r²SCAN run on Mg2AsI3Br4 (P-3) finished: computed Kane energy E_P of the lowest direct interband transition = 0.32 eV